Calculations on CuAgRh$_4$ in Amm2, orthorhombic with DFT (r2SCAN) yield a unit cell volume of 168.2 Å³, a number of formula units Z of 2 and a volume per atom of 14.02 Å³.
With DFT (r2SCAN), we obtain for Al$_3$Ag$_2$Ba in P6/mmm, hexagonal a unit cell volume of 128.9 Å³, a number of formula units Z of 1 and a volume per atom of 21.48 Å³.
Calculations on L10 PtFe with DFT (r2SCAN) yield a unit cell volume (2 atoms) of 27.83 Å³.
With DFT (PBE), we obtain for Pb$_3$SnCGe$_3$ in Cm, monoclinic a unit cell volume (Z = 2) of 452.1 Å³.
With r2SCAN+U, we obtain for Ti$_4$La$_5$O$_{15}$ in P2$_1$/c, monoclinic a unit cell volume of 1184 Å³ and a number of atoms in the cell of 96.
With PET-OMAD-S (machine-learned potential), we obtain for Li6AsP in P-6m2 a unit cell volume of 120.2 Å³ and a number of formula units Z of 1.
With MACE-MPA-0 (machine-learned potential), we obtain for CaBi2SnO6 in R3 a unit cell volume (hexagonal axes, 30 atoms) of 459.0 Å³.
With DFT-LDA, we obtain for InGa2Sn3 in I-4m2 a unit cell volume of 280.1 Å³, a number of formula units Z of 2 and a volume per atom of 23.34 Å³.
With PBEsol+D3(BJ), we obtain for cubic ZnS a unit cell volume (8 atoms) of 148.8 Å³.
With DFT (PBEsol), we obtain for Pd$_3$CoGe$_2$Si$_2$ in Pm, monoclinic a unit cell volume (8 atoms) of 117.4 Å³.
With DFT (r2SCAN), we obtain for alpha-Ta$_3$Ge a unit cell volume (Z = 8) of 553.0 Å³.
Calculations on CdBaAsF in P4/nmm, tetragonal with PBEsol+D3(BJ) yield a unit cell volume (Z = 2) of 172.8 Å³ and a volume per atom of 21.60 Å³.
With r2SCAN+rVV10, we obtain for ThGe$_4$S$_6$ in P$\bar{1}$, triclinic a unit cell volume (Z = 1) of 277.8 Å³.
Calculations on GaInBP$_3$ in Cm, monoclinic with PET-OMat-S (machine-learned potential) yield a unit cell volume (12 atoms) of 226.4 Å³ and a volume per atom of 18.87 Å³.
With RPBE, we obtain for SnSi$_7$ in R3, rhombohedral a unit cell volume (hexagonal axes, 24 atoms) of 488.8 Å³.
With r2SCAN+SOC, we obtain for GaPt$_2$Si in P2$_1$/m, monoclinic a unit cell volume of 123.6 Å³ and a number of formula units Z of 2.
Calculations on Al$_9$AgCu$_5$ in C2, monoclinic with DFT (r2SCAN) yield a unit cell volume (Z = 2) of 426.4 Å³.
Calculations on ZrSrP$_2$O$_8$ in P$\bar{3}$, trigonal with hybrid DFT (HSE06) yield a unit cell volume (12 atoms) of 170.2 Å³.
With DFT (PBE), we obtain for NiMoP in P$\bar{6}$2m, hexagonal a unit cell volume (9 atoms) of 111.3 Å³ and a volume per atom of 12.37 Å³.
With r2SCANh, we obtain for Al$_7$In$_{24}$SbP$_{32}$ in P$\bar{4}$3m, cubic a unit cell volume (64 atoms) of 1568 Å³.
Calculations on GaB$_3$As$_2$Sb$_2$ in P3m1, trigonal with DFT (PBEsol) yield a unit cell volume of 143.2 Å³, a number of atoms in the cell of 8 and a volume per atom of 17.90 Å³.
With DFT-LDA, we obtain for InGaS$_2$ in R3m, rhombohedral a unit cell volume (hexagonal axes) of 243.3 Å³ and a number of atoms in the cell of 12.
With DFT (r2SCAN), we obtain for ScTi2Ta in P4/mmm a unit cell volume of 77.88 Å³ and a number of formula units Z of 1.
With r2SCAN+rVV10, we obtain for Hf$_2$CsTe$_4$ in P2/m, monoclinic a unit cell volume (7 atoms) of 262.9 Å³.